rock-salt VN [Fm-3m]
functional: LDA
unit-cell volume: 66.16 Å³
number of formula units Z: 4